Simulation summary

PBEsol run on YNi2Cu4 in I4/mmm, on the lattice of YNi2Zn4 finished: intrinsic resistivity at 300 K = 16.2 μΩ cm
r2SCAN run on BaMnAgP in No. 129 finished: optical dielectric constant (real part, 633 nm) = 2.5, Im(ε) at 633 nm = 7.4
r2SCAN run on Sc₂PdSn in No. 11 finished: Im ε_inter at ħω = 0.5 eV = 36, Im ε_inter at ħω = 0.75 eV = 44, Im ε_inter at ħω = 1 eV = 51, Im ε_inter at ħω = 1.25 eV = 30, Im ε_inter at ħω = 1.5 eV = 24, Im ε_inter at ħω = 2 eV = 17
r2SCAN run on Sb₂TeS₂ in No. 160 finished: powder SHG coefficient = 619 pm/V, d_max for E(2ω) ∥ E(ω) = 918 pm/V, Miller's delta = 0.082 pm/V
v2-sregTM run on YAlCl₆ in No. 5, (001) biaxial strain, ε = -2% finished: calculated energy band gap = 4.78 eV
r2SCAN run on PdPt9In2 in P4/mmm finished: main component Vzz of the EFG tensor at Pd = -2.61 ×10²¹ V/m², η of the EFG at Pd = 0.00, magnitude of CQ(Pd) = 41.7 MHz, max. NQR freq. (Pd) = 12.5 MHz, main component Vzz of the EFG tensor at In = -0.78 ×10²¹ V/m², η of the EFG at In = 0.00
r²SCAN+U run on Mn₂O(PO₄) in No. 62 finished: B/G = 2.82, longitudinal wave velocity = 6.46 km s⁻¹, sound velocity vT (shear mode) = 3.17 km s⁻¹, Debye sound velocity vD = 3.56 km s⁻¹, characteristic Debye temperature Θ = 465 K, κ_min = 1.4 W/(m·K)
r2SCAN run on Hf₂Mn₂Ga in No. 127 finished: density of states at the Fermi energy including spin-orbit interaction = 0.61 per eV per atom